Simulation summary

PBEsol predicts that Rh2Al2Si [P-3m1, trigonal] has a unit cell volume of 73.45 Å³, a number of formula units Z of 1 and a volume per atom of 14.69 Å³.